First-principles data

H6NO4P [P2_12_12_1] by r²SCAN+rVV10 => unit cell volume 462.7 Å³, number of atoms in the cell 48